| Compound | Symmetry | Case | Method | Remark | Result |
|---|---|---|---|---|---|
| Al2 Se1 Si1 | I4̄2d, No. 122 | - | r2SCAN meta-GGA | - | energy above hull 71 meV/atom; cohesive energy 3.96 eV/atom; density 2.85 g/cm³ |
| K3 Na1 O8 Ru2 | C2/c, No. 15 | - | r2SCAN meta-GGA | - | electrons per atom (filled shells, K 3p) 6.0; band centre from the valence band top (filled shells, K 3p) -13.05 eV; electrons per atom (filled shells, Ru 4d) 5.4; band centre from the valence band top (filled shells, Ru 4d) -5.77 eV; electrons per atom (filled shells, O 2p) 4.8; band centre from the valence band top (filled shells, O 2p) -3.75 eV |
| Cs2 S2 Te1 | Cmc2₁, No. 36 | - | DFT (PBEsol) | - | volume 34.1 Å³/atom |
| BiSc₀.₅Lu₀.₅O₃/Sr₀.₅Pb₀.₅SnO₃ heterojunction on BiSc₀.₅Lu₀.₅O₃(001) | - | - | a dielectric-dependent hybrid + SOC | - | hole barrier from the first layer into the second 0.340 eV; computed first layer's gap 3.556 eV; computed second layer's gap 3.211 eV |
| TiMn2 | P63/mmc | - | BEEF-vdW | - | magnetic moment 0.33 μB/atom |
| Ba1 Bi1 F1 Mn1 | P4/nmm, No. 129 | at T = 300 K | r2SCAN+rVV10 | - | lattice thermal conductivity within one 100 nm grain (a) 2.9 W/(m K); lattice thermal conductivity within one 100 nm grain (b) 2.9 W/(m K); lattice thermal conductivity within one 100 nm grain (c) 2.1 W/(m K) |
| YO2 | C2/m | on the lattice of LaO2 | HSE06+BSE | - | binding energy of the lowest direct exciton 2.174 eV; energy of the lowest bright exciton 3.141 eV; refractive index at 589 nm with excitons 2.114 |
| Gd1 K1 Te4 | P4/nbm, No. 125 | (100) face, slab thickness = 6.7 Å | DFT (PBEsol) | - | computed band gap 0.79 eV |
| S1 Sc4 Se1 Te4 | Pm, No. 6 | - | r2SCAN+D3(BJ) | - | volume 27.5 Å³/atom |
| Ga1 Se2 Te1 Y4 | P2/m, No. 10 | - | r2SCAN+rVV10 | - | electrons per atom (filled shells, Te 5s) 1.6; band centre from the Fermi level (filled shells, Te 5s) -12.71 eV; electrons per atom (filled shells, Te 5p) 4.5; band centre from the Fermi level (filled shells, Te 5p) -4.31 eV; electrons per atom (filled shells, Se 4p) 4.6; band centre from the Fermi level (filled shells, Se 4p) -4.75 eV |
| Hg1 O10 V4 | C2/m, No. 12 | - | r2SCAN+U | - | electrons per atom (filled shells, Hg 5d) 9.9; band centre from the Fermi level (filled shells, Hg 5d) -6.52 eV; electrons per atom (filled shells, V 3d) 2.9; band centre from the Fermi level (filled shells, V 3d) -5.08 eV; electrons per atom (filled shells, O 2p) 4.8; band centre from the Fermi level (filled shells, O 2p) -4.49 eV |
| Al2 Nb1 Sc1 | P4/mmm, No. 123 | - | r2SCAN meta-GGA | - | volume 17.7 Å³/atom |
| Ge2IrO6 | P42/mnm | - | r2SCAN meta-GGA | - | density 8.14 g/cm³; energy above competing phases 52 meV/atom; cohesive energy 5.02 eV/atom |
| FePt2Hg | P4/mmm | - | HSE06 hybrid DFT | - | computed band gap 0.00 eV |
| Ca1 Ga1 Ir1 Sn1 | Cmc2₁, No. 36 | - | r2SCAN meta-GGA | - | field gradient Vzz (Ca) -3.46 ×10²¹ V/m²; field gradient's asymmetry (Ca) 0.89; quadrupole coupling size (Ca) 3.42 MHz; highest NQR line (Ca) 0.670 MHz; field gradient Vzz (Ga) 8.98 ×10²¹ V/m²; field gradient's asymmetry (Ga) 0.10 |
| uranium mononitride | R3̄m, No. 166 | - | r2SCAN meta-GGA | - | unscreened plasma energy of free electrons 3.57 eV; least unscreened plasma energy over polarisations 3.14 eV; lowest plasmon 16.40 eV; sunlight absorbed by an opaque piece 50 %; daylight through a 10 nm film 26 %; width of hyperbolic range 0.00 eV |
| BeTe (001) with a Pd overlayer | - | - | r2SCAN with HSE06 band edges | this method failed a lab check: a barrier's change between two contacts on one III–V crystal; this method failed a lab check: a barrier's change between two nitrides or other such compounds on Si or Ge | electron barrier 1.95 eV; hole barrier 0.459 eV |
| Fm-3m BaSe(100) on P-3m1 BaMg2Bi2(10-11) | - | - | r2SCAN+rVV10 | - | work of separation 0.706 J/m²; shortest distance across 2.67 Å; interface dipole -0.820 eV |
| Al1 Ca2 Nb1 O6 | C2/m, No. 12 | - | r2SCAN meta-GGA | - | hole mass (along b) 1.2 m_e; hole mass (along c) 1.3 m_e; hole mass (normal to the bc plane) 20 m_e |
| Bi1 La3 Se2 | P3̄m1, No. 164 | - | DFT-LDA | doubtful: it includes the strain energy of another functional's geometry | formation energy -1.70 eV/atom |
| PtSeTe on WS2 | - | - | r2SCAN+rVV10 with HSE06 band edges | - | electron barrier from the lower sheet into the upper 0.0416 eV |
| Au3 Bi2 Cs1 K1 Na1 | R3m, No. 160 | - | DFT (PBEsol) | - | electron effective mass 0.06 m_e |
| Br1 F2 Na1 | R3̄m, No. 166 | - | WC | - | computed band gap 1.45 eV |
| delta-plutonium | Fm3̄m, No. 225 | - | r2SCAN meta-GGA | - | electrons per atom (filled shells, Pu 6d) 2.1; band centre from the Fermi level (filled shells, Pu 6d) -1.60 eV; electrons per atom (filled shells, Pu 5f) 5.4; band centre from the Fermi level (filled shells, Pu 5f) -1.00 eV |